Formula & Space group & Functional & Daylight through a 10 nm film [%] & Width of hyperbolic range [eV] & Mean interband ε2 from 800 to 2500 nm \\
\hline
SrRuGa$_2$ & #166 & r2SCAN meta-GGA & 36 & 0.21 & 32 \\